Calculated properties

r2SCAN+rVV10 predicts that HgRuF5 in C2/c has a volume of 13 Å^3/atom.